When tin monosulfide (100) on a Ca3BiN(110) substrate is calculated with r2SCAN+rVV10 with HSE06 band edges, the band offset VBM(SnS) − VBM(Ca3BiN) is -0.99 eV.
We ran r2SCAN+rVV10 with HSE06 band edges on P-3m1 MgCl2(0001) on P-3m1 BaMg2Sb2(0001) and found that its band offset VBM(MgCl2) − VBM(BaMg2Sb2) is -5.25 eV and its band offset CBM(MgCl2) − CBM(BaMg2Sb2) is 0.583 eV.
When strontium sulfide (100) on a hexagonal cadmium selenide (10-10) substrate is calculated with r2SCAN+rVV10 with HSE06 band edges, the band offset VBM(SrS) − VBM(CdSe) is -0.78 eV and the band offset CBM(SrS) − CBM(CdSe) is 1.18 eV.
When magnesium fluoride (100) on a potassium bromide (100) substrate is calculated with r2SCAN+rVV10 with HSE06 band edges, the band offset VBM(MgF2) − VBM(KBr) is -3.43 eV and the band offset CBM(MgF2) − CBM(KBr) is 0.683 eV.
We ran r2SCAN+rVV10 with HSE06 band edges on indium phosphide (110) on a cesium hexachloroplumbate(IV) (110) substrate and found that its band offset VBM(InP) − VBM(Cs2PbCl6) is 2.14 eV and its band offset CBM(InP) − CBM(Cs2PbCl6) is 1.10 eV.
When SiC2N4(110) on a gallium(III) selenide (010) substrate is calculated with r2SCAN+rVV10 with HSE06 band edges, the band offset VBM(SiC2N4) − VBM(Ga2Se3) is -1.45 eV and the band offset CBM(SiC2N4) − CBM(Ga2Se3) is 2.05 eV.
When calcium hydride iodide (001) on a strontium hafnate (010) substrate is calculated with r2SCAN+rVV10 with HSE06 band edges, the band offset VBM(CaHI) − VBM(SrHfO3) is -0.57 eV and the band offset CBM(CaHI) − CBM(SrHfO3) is -2.39 eV.
When terbium vanadate (110) on a silica(001) [I-42d] substrate is calculated with r2SCAN+rVV10 with HSE06 band edges (remark: 4f levels left out), the band offset VBM(TbVO4) − VBM(SiO2) is 0.00 eV and the band offset CBM(TbVO4) − CBM(SiO2) is -3.38 eV.
We ran HSE06 hybrid DFT on aluminum antimonide (100) on an indium arsenide (100) substrate, lattice match 3 and found that its band offset VBM(AlSb) − VBM(InAs) is 0.24 eV. Experimentally, the interface of InAs with AlSb has a valence band offset of 0.11 eV (AlSb's edge is the higher, 300 K).
When trigonal lanthanum oxide (01-11) on a calcium hydride (001) substrate is calculated with r2SCAN+rVV10 with HSE06 band edges, the band offset VBM(La2O3) − VBM(CaH2) is -1.12 eV and the band offset CBM(La2O3) − CBM(CaH2) is 0.02 eV.
We ran HSE06 hybrid DFT on aluminum arsenide (110) on a silver indium sulfide (110) substrate (remark: not checked against measurements) and found that its band offset VBM(AlAs) − VBM(AgInS2) is 0.56 eV and its band offset CBM(AlAs) − CBM(AgInS2) is 1.08 eV.
We ran r2SCAN+rVV10 on AlInAs2(100) [zincblende (110)] on a cubic cadmium sulfide (110) substrate (remark: not checked against measurements) and found that its band offset VBM(AlInAs2) − VBM(CdS) is 1.24 eV and its band offset CBM(AlInAs2) − CBM(CdS) is 0.85 eV.
When copper indium telluride (001) on a silver iodide (100) substrate, lattice match 2 is calculated with r2SCAN+rVV10 (remark: not checked against measurements), the band offset VBM(CuInTe2) − VBM(AgI) is 0.53 eV and the band offset CBM(CuInTe2) − CBM(AgI) is -0.74 eV.
When gadolinium scandate (100) on a bismuth sulfide (100) substrate is calculated with r2SCAN+rVV10 with HSE06 band edges (remark: 4f levels left out), the band offset VBM(GdScO3) − VBM(Bi2S3) is -1.45 eV.
When R-3m Bi2GeTe4(0001) on Fm-3m Ar(111) is calculated with r2SCAN+rVV10 with HSE06 band edges, the band offset VBM(Bi2GeTe4) − VBM(Ar) is 5.93 eV.
We ran r2SCAN+rVV10 with HSE06 band edges on Si3Ge(112) [diamond structure (110)] on a La2TiO5(100) substrate, lattice match 2 and found that its band offset VBM(Si3Ge) − VBM(La2TiO5) is 3.87 eV and its band offset CBM(Si3Ge) − CBM(La2TiO5) is -0.404 eV.
When potassium arsenide (10-10) on a SrMg2As2(0001) substrate is calculated with r2SCAN+rVV10 with HSE06 band edges, the band offset VBM(K3As) − VBM(SrMg2As2) is 0.58 eV and the band offset CBM(K3As) − CBM(SrMg2As2) is -0.55 eV.
We ran r2SCAN+rVV10 with HSE06 band edges on P-4m2 InGaSb2(100) [zincblende (110)] on I41/amd HfSiO4(101) and found that its band offset VBM(InGaSb2) − VBM(HfSiO4) is 3.59 eV and its band offset CBM(InGaSb2) − CBM(HfSiO4) is -3.59 eV.
We ran r2SCAN+rVV10 with HSE06 band edges on hexagonal boron nitride (0001) on a hafnium disulfide (0001) substrate and found that its band offset VBM(BN) − VBM(HfS2) is 0.470 eV and its band offset CBM(BN) − CBM(HfS2) is 4.14 eV.
We ran r2SCAN+rVV10 with HSE06 band edges on P3121 GeO2(10-10) on I-42m Zr3GeO8(101) and found that its band offset VBM(GeO2) − VBM(Zr3GeO8) is -0.60 eV and its band offset CBM(GeO2) − CBM(Zr3GeO8) is -0.88 eV.
When yttrium scandate (100) on a ruthenium diantimonide (110) substrate is calculated with r2SCAN+rVV10 with HSE06 band edges, the band offset VBM(YScO3) − VBM(RuSb2) is -2.75 eV and the band offset CBM(YScO3) − CBM(RuSb2) is 3.03 eV.
We ran HSE06 hybrid DFT on zinc germanium arsenide (110) on a copper aluminum diselenide (110) substrate (remark: not checked against measurements) and found that its band offset VBM(ZnGeAs2) − VBM(CuAlSe2) is 0.71 eV and its band offset CBM(ZnGeAs2) − CBM(CuAlSe2) is -0.55 eV.
We ran r2SCAN+rVV10 with HSE06 band edges on P-4m2 AlInAs2(100) [zincblende (110)] on F-43m ZnSe(110) (remark: not checked against measurements) and found that its band offset VBM(AlInAs2) − VBM(ZnSe) is 0.96 eV and its band offset CBM(AlInAs2) − CBM(ZnSe) is 0.02 eV.
When silver aluminum sulfide (110) on a magnesium germanium phosphide (110) substrate is calculated with r2SCAN+rVV10 with HSE06 band edges (remark: not checked against measurements), the band offset VBM(AgAlS2) − VBM(MgGeP2) is -0.88 eV and the band offset CBM(AgAlS2) − CBM(MgGeP2) is 0.23 eV.
We ran r2SCAN+rVV10 with HSE06 band edges on I-4 ZnGa2Te4(100) on Fm-3m GeTe(100) and found that its band offset VBM(ZnGa2Te4) − VBM(GeTe) is -0.43 eV and its band offset CBM(ZnGa2Te4) − CBM(GeTe) is 0.83 eV.
When Ga2AsP(001) [zincblende (100)] on a gallium phosphide (100) substrate, lattice match 2 is calculated with HSE06 hybrid DFT (remark: not checked against measurements), the band offset VBM(Ga2AsP) − VBM(GaP) is 0.32 eV and the band offset CBM(Ga2AsP) − CBM(GaP) is -0.13 eV.
We ran HSE06 hybrid DFT on aluminum antimonide (110) on a silver aluminum telluride (110) substrate (remark: not checked against measurements) and found that its band offset VBM(AlSb) − VBM(AgAlTe2) is 0.51 eV and its band offset CBM(AlSb) − CBM(AgAlTe2) is 0.10 eV.
When RbLuSe2(0001) on a gallium arsenide (111)B substrate is calculated with r2SCAN+rVV10 with HSE06 band edges, the band offset VBM(RbLuSe2) − VBM(GaAs) is 0.0512 eV and the band offset CBM(RbLuSe2) − CBM(GaAs) is 1.40 eV.
When CaGeN2(101) on a ferric oxide (10-11) substrate is calculated with r2SCAN+rVV10 with HSE06 band edges, the band offset VBM(CaGeN2) − VBM(Fe2O3) is 0.627 eV and the band offset CBM(CaGeN2) − CBM(Fe2O3) is 1.19 eV.
When lanthanum oxysulfide (0001) on a lead telluride (111) substrate is calculated with r2SCAN+rVV10 with HSE06 band edges, the band offset VBM(La2O2S) − VBM(PbTe) is -1.79 eV.
We ran r2SCAN+rVV10 with HSE06 band edges on arsenic telluride (001) on a gadolinium vanadate (100) substrate (remark: 4f levels left out) and found that its band offset VBM(As2Te3) − VBM(GdVO4) is 3.42 eV and its band offset CBM(As2Te3) − CBM(GdVO4) is -0.37 eV.
When strontium dialuminate (001) on a zinc-blende boron nitride (110) substrate is calculated with r2SCAN+rVV10 with HSE06 band edges, the band offset VBM(SrAl4O7) − VBM(BN) is -1.96 eV and the band offset CBM(SrAl4O7) − CBM(BN) is -2.16 eV.